Computed values

A P_S center (site 1 of 2) in La₄PtSeS₂ in #10 (1/8 substitution) was studied in PBEsol, where its ΔE_sub equals 1.29 eV.
Within LDA, double perovskite Ba₂ScSbO₆ is found to have a mean atomic volume of 13.3 Å^3/atom.
rock-salt GaN in #225 (uniaxial [001] strain of +2%, laterally clamped) was studied in GFN1-xTB (tight binding), where its strain energy per atom equals 2.824 meV/atom and its applied uniaxial stress (σ > 0 for tension) equals 3.884 GPa.
Within HISS+SOC, the (100) surface of RuPS in #14 (thickness t = 10.7 Å) is found to have a computed minimum vertical band gap of 1.214 eV.
SrMg₂Ni₉ in #166 was studied in r²SCAN, where its unsigned quadrupole coupling constant (QCC) of Mg equals 0.698 MHz and its frequency of the uppermost Mg NQR line equals 0.209 MHz.
Within r²SCAN, LaCo in #194 is found to have a B0 of 58 GPa.
TbIrIn in P-62m was studied in r²SCAN, where its N(EF) equals 0.62 per eV per atom.
Within LDA, the (001) surface of Pd₅Ag₂ in #15 (thickness t = 10.7 Å) is found to have a density of electronic states g(E) within roughly 0.2 eV on either side of the Fermi level of 1.637 states/eV per atom.
Within r²SCAN, Ba₂Ag₃Ga₅ in #72 is found to have a computed band gap of 0.00 eV.
Within r²SCAN+U and HSE06, BaCrF₅ in #19 is found to have a max. polar LO freq. of 637 1/cm.
Within r²SCAN with HSE06 band edges, a Sb_Te center in Bi₂TeO₆ in #14 (remark: further charges may be stable) is found to have a transition level ε(0/1−) measured from the VBM of 1.20 eV and a transition level ε(0/1−) measured down from the CBM of 3.72 eV.
Within a dielectric-dependent hybrid + spin-orbit coupling, K0.5Na0.5TaO3/Ba0.5Ca0.5TiO3 on Ba0.5Ca0.5TiO3(001) (remark: this method failed a lab check: barrier for electrons) is found to have an electron barrier from K₀.₅Na₀.₅TaO₃ into Ba₀.₅Ca₀.₅TiO₃ of -0.196 eV.
Within r²SCAN+rVV10 with HSE06 band edges, Pnma Ca₂Ge(001) on a Fm-3m KI(100) substrate is found to have a hole barrier from Ca₂Ge into KI of 4.06 eV and an electron barrier from KI into Ca₂Ge of 0.0428 eV.
In experiments on Mg3Sb2 (P-3m1), the formation enthalpy is -300.1 kJ/mol, or -0.6221 eV/atom. In experiments on Mg3Sb2 (hexagonal, P-3m1), the density is 3.99 g/cm³ (298 K). Within r²SCAN+rVV10, Mg₃Sb₂ in #43 is found to have an E_above_hull of 106 meV/atom, a cohesive energy Ec of 2.59 eV/atom, a calculated density of 3.68 g/cm3 and a SOC-corrected formation energy of -0.387 eV/atom.
Within r²SCAN, Cr₆RuSi in #200 is found to have a mean atomic volume of 12.6 Å^3/atom.
CsCdAsO₄ in #11 was studied in r²SCAN, where its ΔEf equals -1.61 eV/atom.